Computed values

Sc$_{2}$MgTiB$_{4}$N$_{2}$ (P2/m) | r2SCAN meta-GGA | magnetic moment 0.00 Bohr magnetons per atom